At the HSE06 level, P$_{\mathrm{i}}$ migration in gallium antimonide (GaSb) (space group #216) (zinc-blende, charge state -1) (remark: The final single points moved r2SCAN's barrier by +0.25 eV, so it depends on the k-points, or on which electronic state a run finds) shows an energy barrier for three-dimensional migration of 0.85 eV. At the RPA+ on r2SCAN's orbitals level, Ag$_{\mathrm{i}}$ migration in titania (TiO$_2$) (rutile, charge state +2, unpaired electrons: 1) (remark: The test that the top is a first-order saddle didn't settle; this method missed its lab check) shows an E$_{mig}$ for diffusion along [0 0 1] of 0.38 eV. At the RPA+ on r2SCAN's orbitals level, Be$_{\mathrm{i}}$ migration in SiGe (ordered zinc-blende, charge state +2) shows a migration barrier in all three dimensions of 0.06 eV. According to r²SCAN, P migration by the interstitial mechanism in Si3N4 (β-phase, charge -1) (remark: this method missed its lab check) has an E$_{mig}$ for diffusion along [0 0 1] of 0.71 eV. According to HSE06, Sn migration by the interstitial mechanism in GaAs (space group F-43m) (zinc-blende, charge 0) (remark: The lowest form's or the saddle's largest moves, in the smaller cell and then in HSE06, add up to over 0.8 Å, so HSE06's value is less sure) has an energy barrier for three-dimensional migration of 0.76 eV. According to r²SCAN, Zn migration by the interstitial mechanism in SnO2 (space group P42/mnm) (rutile, charge +2) (remark: The lowest form's or the saddle's largest moves, in the smaller cell and then in HSE06, add up to over 0.8 Å, so HSE06's value is less sure) has a migration barrier height along [0 0 1] of 0.01 eV and an upper-bound migration barrier for 3D percolation of 2.02 eV. At the RPA+ on r2SCAN's orbitals level, Na migration by the interstitial mechanism in WSe2 (bulk 2H, charge +1) (remark: r2SCAN's barrier changed by -0.11 eV from the smaller supercell to the larger, so it may not be converged in the cell's size; this method missed its lab check) shows a migration barrier in the (0 0 1) plane of 1.19 eV. According to RPA+ on HSE06's orbitals, Na$_{\mathrm{i}}$ migration in aluminum oxide (Al$_2$O$_3$) (θ-phase, charge state +1) (remark: this method missed its lab check) has an E$_{mig}$ for diffusion along [0 1 0] of 0.40 eV.